[DFT (r2SCAN)] K4Si23 (Pm-3n): total spin moment = 0.00 μB/formula unit
[r2SCAN+rVV10] LiLuMg18Se16S4 (P4/mmm): total spin moment = 0.00 μB/formula unit
[optB88-vdW] MnNiO2 (Cmmm) (remark: another spin order may be lower): total spin moment = 4.38 μB/formula unit
[DFT (r2SCAN)] Heusler LiAg2Sn: total spin moment = 0.00 μB/formula unit
[DFT (r2SCAN)] Ti2MnRh5B2 (P4/mbm) (remark: the magnetic order is undecided): total spin moment = 4.38 μB/formula unit
[r2SCAN+rVV10] Ag2CuAsS4 (I-42m): total spin moment = 0.00 μB/formula unit
[r2SCAN+rVV10] BaBi2 (Cmcm): total spin moment = 0.00 μB/formula unit
[r2SCAN+rVV10] Ba2HgSe3 (Pnma): total spin moment = 0.00 μB/formula unit
[r2SCAN+rVV10] Pb2P2S6 (lead hexathiohypodiphosphate) (P21/c): total spin moment = 0.00 μB/formula unit
[r2SCAN+rVV10] NaRuP3 (P213): total spin moment = 0.00 μB/formula unit
[hybrid DFT (HSE06)] CdBr (C2/m): total spin moment = 0.00 μB/formula unit
[OFR2] BeZn2 (P4/mmm): total spin moment = 0.00 μB/formula unit
[DFT (r2SCAN)] RaPdHg (P-62m): total spin moment = 0.00 μB/formula unit
[hybrid DFT (HSE06)] Ba3Cd2O4Br2 (I4/mmm): total spin moment = 0.00 μB/formula unit
[HSE12s] RbIn2TiCl6 (R3) (remark: another spin order may be lower): total spin moment = 1.0 μB/formula unit
[DFT (r2SCAN)] LaCo5Ga7 (Imm2): total spin moment = 7.59 μB/formula unit
[DFT (r2SCAN)] Rh2NiSb (P4/mmm): total spin moment = 0.90 μB/formula unit
[PBE+U] Na4CrO4 (P-1) (remark: other calculations of this phase find no net moment): total spin moment = 2.00 μB/formula unit
[WC] Ru4NiAu (P4/mmm) (remark: doubtful): total spin moment = 0.28 μB/formula unit
[r2SCAN+rVV10] (NO2)8Au(AsF6)7F6 (P-1): total spin moment = 0.00 μB/formula unit
[DFT (r2SCAN)] Zr2Ni3Pt3 (P-6m2): total spin moment = 0.00 μB/formula unit
[DFT (r2SCAN)] Mg2C (dimagnesium carbide) (Fm-3m): total spin moment = 0.00 μB/formula unit
[DFT (r2SCAN)] LiAuIn3Pb (Cmcm): total spin moment = 0.00 μB/formula unit
[r2SCAN+rVV10] La4O (Pm-3m): total spin moment = 0.39 μB/formula unit